{"compound": "CuCa2LiH6", "space_group": "Fm-3m", "method": "r²SCAN", "formation energy [eV/atom]": -0.45}
{"compound": "C11H9ClN4O4", "space_group": "P-1", "method": "r2SCAN+rVV10", "distance to the next valence band [eV]": 0.01}
{"compound": "Dy2NiMnO6", "space_group": "P21/c", "system": "at 600 K", "method": "r2SCAN+U", "lattice thermal conductivity within one 100 nm grain (a) [W/(m K)]": 2.6, "lattice thermal conductivity within one 100 nm grain (b) [W/(m K)]": 2.7, "lattice thermal conductivity within one 100 nm grain (c) [W/(m K)]": 2.7}
{"compound": "C5H12BrNO", "space_group": "P21/m", "method": "r2SCAN+rVV10 shifted to the HSE06 gap", "onset of direct absorption at 1 per μm [eV]": 6.36, "computed onset above band gap [eV]": 0.06, "onset of direct absorption at 10 per μm [eV]": 6.49, "direct absorption at 589 nm [per μm]": 0.00, "efficiency of an ideal solar cell 0.5 μm thick by direct absorption [%]": 0.0}